Calculated properties

Calculations on monoclinic Bi5Y6Sb (C2/m) with r²SCAN+rVV10 yield a CIELAB lightness L* of 70, an a* coordinate in CIELAB color space of 0.00, a CIELAB b* of 0.00 and a chroma C* of 0.00. With the Boltzmann equation for a metal (r²SCAN, scaled by Ziman's formula, with PBEsol's spin-orbit correction), we obtain for hexagonal SnZr2 (P63/mmc) (spin-orbit: if heavy) a ρph(77 K) from Ziman's formula (r2SCAN, with any SOC correction) of 8.07 uOhm cm. Calculations on orthorhombic Ni3CuO6 (Cmmm) with DFT-HSE06 yield a calculated single-spin-channel band gap of 1.87 eV. With r²SCAN + SOC, we obtain for C17H15BrO4 (P-1) a valence-band spin splitting Δv of 0.00 meV, a coefficient α of the SOC-induced valence-band spin splitting of 0.00 eV Å, a conduction band spin-splitting energy of 0.00 meV and a conduction-band spin-splitting coefficient α of 0.00 eV Å. With HSE06+D3(BJ), we obtain for a sheet of TiTe2 (R-3m) (2 layers) a DOS near EF (about ±0.2 eV) of 0.298 states/eV per atom. With DD-RSH-CAM, we obtain for monoclinic VNaO2F2 (P21) a calculated max. energy gap near EF of 6.173 eV and a calculated occupied-unoccupied gap of 6.173 eV. With DFT-PBEsol, we obtain for tetragonal CuPdHf4 (P4/mmm) a lowest zone-centre optic mode frequency (negative when imaginary) of 58.35 cm-1, a ρph(300 K) in the ab plane of 21.43 uOhm cm, a phonon contribution to the c-axis resistivity at 300 K of 40.09 uOhm cm, an electron-phonon coupling strength λ of 0.373 and an electron mean free path λ (300 K) of 8.984 nm. Calculations on monoclinic NpRb2Se3 (C2/m) with r²SCAN+rVV10 yield a largest sphere-integrated spin magnetic moment of 3.08 Bohr magnetons. With r²SCAN+rVV10, we obtain for CsKTlCl3 (P21/m) a calculated minimum direct band gap with spin-orbit coupling of 3.48 eV. With DFT-r2SCAN, we obtain for tetragonal Ag2IrMg2 (I4/mmm) an ε″ (interband, 0.5 eV) of 40, an ε″ (interband, 0.75 eV) of 23, an ε″ (interband, 1 eV) of 27, an ε″ (interband, 1.25 eV) of 26, an ε″ (interband, 1.5 eV) of 27 and an ε″ (interband, 2 eV) of 12. With r²SCAN+rVV10, we obtain for monoclinic Bi2PdRhBa (P21/m) a CIELAB lightness L* of 71, an a* coordinate in CIELAB color space of 4, a CIELAB b* of 15 and a chroma C* of 16. Calculations on Y2C electride (R-3m) with r²SCAN+rVV10 yield an energy per unit area required to peel a layer from the bulk of 120.0 meV/Å².